formula	symmetry	case	method	result
rhombohedral yttrium molybdenum oxide (Y6MoO12)	R-3	Ca_Y defect	r²SCAN, against HSE06's band edges	defect's acceptor level, above the valence-band top 1.06 eV; defect's deepest level, from the nearer band edge 1.06 eV
tetragonal Cd3GeTe4	I-42m	H_i defect	r²SCAN+rVV10, against HSE06's band edges	defect's acceptor level, above the valence-band top 0.45 eV; defect's deepest level, from the nearer band edge 0.45 eV; formation energy of interstitial H⁺ at the valence-band top 1.23 eV
monoclinic As4S5	P21/m	Al_As defect	r²SCAN+rVV10, against HSE06's band edges	defect's acceptor level, above the valence-band top 2.21 eV; defect's deepest level, from the nearer band edge 0.32 eV
HgCd2S3	Cc	Ag on Cd's site	r²SCAN+rVV10, against HSE06's band edges	defect's acceptor level, above the valence-band top 0.60 eV; defect's deepest level, from the nearer band edge 0.60 eV; peak of the defect's emission 0.73 eV; defect's classical barrier to capture 0.73 eV
monoclinic Cu2SiS3	Cc	Be on Si's site	r²SCAN, against HSE06's band edges	defect's acceptor level, above the valence-band top 0.17 eV; defect's deepest level, from the nearer band edge 0.55 eV
wurtzite InP	P63mc	Ge on P's site	r²SCAN, against HSE06's band edges	defect's acceptor level, above the valence-band top 0.18 eV; defect's deepest level, from the nearer band edge 0.18 eV
In2SnTe	I-42d	Na on In's site	r²SCAN+rVV10, against HSE06's band edges	defect's acceptor level, above the valence-band top 0.10 eV; defect's deepest level, from the nearer band edge 0.10 eV